| crystal | symmetry | theory | remark | result |
|---|---|---|---|---|
| C12H7N3OS | #9 | r2SCAN+rVV10 | - | electron band mass 4.20 m₀ |
| Ti3TaCN | Amm2 | HSE06 | - | N(E) within ~0.2 eV of EF 0.325 states/eV per atom |
| film of Cr5B3(112) (I4/mcm) on Bi2Te2S(0001) (R-3m) | - | r2SCAN+rVV10 | this method failed a lab check: work of separation | work of separation (WoS) 2.35 J m⁻² |
| LuAg3Cl6 | #148 | r2SCAN+rVV10 | - | electron band mass 0.37 m₀ |